Computed values

- Cu3 K1 S2 in C2/m, #12: an optimally tuned hybrid (PBE-based) tuned short-range Fock exchange fraction α 24.8 %, spread of the Wannier function used for tuning 0.57 Å²
- RbNbV2O8 in Pnma: r²SCAN+rVV10 theoretical density 3.80 g/cm³, E_compound − E_competing phases -7 meV/atom, E_coh 6.04 eV per atom
- Cu2Al3 in P-3m1, -2% biaxial strain in the (0001) plane: DFT (PBEsol) out-of-plane strain ε_⊥ for the (0001) orientation 0.906 %
- Al1 La1 Lu1 O6 Sc1 in R3, #146: DFT (PBE) (remark: doubtful: it includes the strain energy of another functional's geometry) formation energy -3.3 eV per atom
- Cl2 Hf1 N2 Ti1 in P2₁/m, #11, ultrathin sheet, 2 ML: PBE+D3(BJ) cleaving energy 0.3 J/m2
- T2-MgAl₂C₂: r2SCAN meta-GGA magnetic moment per atom 0.0 μB/atom
- Cs1 Li1 Mn2 Sb2 in I4mm, #107: r²SCAN+rVV10 largest altermagnetic splitting between spin-up and spin-down bands 0.39 eV, mean altermagnetic band splitting 0.113 eV, energy of the lowest non-altermagnetic order relative to the lowest altermagnetic order 0.6 meV per magnetic atom
- C1 Si1 W2 in P-6m2, #187: DFT (PBEsol) bulk modulus K 301 GPa
- Be3 Ir1 in Pm-3n, #223: r2SCAN meta-GGA theoretical density 9.21 g/cm³, E_compound − E_competing phases 254 meV/atom, N(E_F) 0.42 per eV per atom
- Cu2 Pt1 Zn1 in P4/mmm, #123: r2SCAN meta-GGA bulk resistivity at room temperature 4 micro-ohm cm
- B3 Ir2 in P6₃/mmc, #194, NSP calculation: r2SCAN meta-GGA theoretical density 13.64 g/cm³, E_coh 6.71 eV per atom, N(E_F) 0.21 per eV per atom
- ε-In₂S₃: HSE06 hybrid DFT theoretical minimum direct band gap 1.70 eV, theoretical density 4.89 g/cm³, E_compound − E_competing phases 28 meV/atom [lab value: In2S3 (β, I41/amd): smallest direct gap 2.03 eV (300 K, optical), density 4.63 g/cm³ (300 K)]